Calculated properties

| Compound | Symmetry | System | Method | Remark | Result |
|---|---|---|---|---|---|
| Zn3GeP2Se2 | #6 | - | HSE06 | - | calculated direct band gap 0.59 eV; bandgap calculated with spin–orbit coupling (SOC) 0.57 eV |
| CaY2Te2Se2 | P2/m | at 600 K | r2SCAN+rVV10 | - | cutoff frequency for 50% of the phonon heat transport in 100 nm grains 56 cm⁻¹; cutoff frequency for 90% of the phonon heat transport in 100 nm grains 138 cm⁻¹ |
| hafnium zirconium oxide (Hf3ZrO8) | #121 | - | r2SCAN | - | vibrational Helmholtz energy A_vib at 50 K 67 meV/atom; vibrational Helmholtz energy A_vib at 100 K 65 meV/atom; vibrational Helmholtz energy A_vib at 200 K 55 meV/atom; vibrational Helmholtz energy A_vib at 298 K 38 meV/atom; vibrational Helmholtz energy A_vib at 600 K -51 meV/atom; vibrational Helmholtz energy A_vib at 1000 K -224 meV/atom |
| BaSc2F8 | C2/m | - | r2SCAN | - | C44 49.5 GPa; C55 60.2 GPa; C66 13.4 GPa; C15 -1.6 GPa; C25 -22.9 GPa; C35 -16.0 GPa |
| cadmium zinc selenide (CdZn7Se8) | #216 | hole carriers | PBEsol on HSE06 bands + spin-orbit coupling | - | DOS effective mass including valley degeneracy at 300 K 1.1 m₀; band-edge effective density of states at T = 300 K 2.9 ×10¹⁹ per cm³; S (model, 1e18 cm⁻³, 300 K) 460 μV/K; modeled maximum power factor at 300 K 9.5 μW/(cm K²); high-frequency dielectric constant 6.20; static dielectric constant 9.5 |
| Fe(C4H4N8)(SCN)2·2H2O | P-1 | electrons | r2SCAN + spin-orbit coupling | The undoped crystal's own electrons and holes change the coefficient by 10 μV/K or more up to 10¹⁹ per cm³ at 600 K and up to 10²⁰ at 900 K, and the second set's often at heavier doping and lower temperature too. Those values hang on the gap, and on giving electrons and holes the same relaxation time. r2SCAN usually makes a gap too narrow; The electrons are so heavy that they may hop rather than move in bands, which the calculation assumes | peak τ-scaled power factor σS²/τ at 300 K 5.9 ×10¹⁰ W/(m K² s); peak τ-scaled power factor σS²/τ at 600 K 4.7 ×10¹⁰ W/(m K² s); peak τ-scaled power factor σS²/τ at 900 K 3.4 ×10¹⁰ W/(m K² s) |
| rubidium manganese vanadium iodide (RbMnVI6) | #5 | - | r2SCAN+U+rVV10 | - | ⟨μ_spin(Mn)⟩ including induced moments 5 μB; ⟨μ_spin(V)⟩ including induced moments 2 μB |
| tantalum tungsten boride (Ta2WB2) | #127 | - | r2SCAN | - | electronic DOS at the Fermi energy 0.19 per eV per atom |